Computed values

Formula	Symmetry	Theory	Volume of the unit cell [Å³]	Number of formula units Z	Volume per atom [Å³]
NaBi₂FeO₆	P2₁, monoclinic	r²SCAN+U	253.8	2	12.69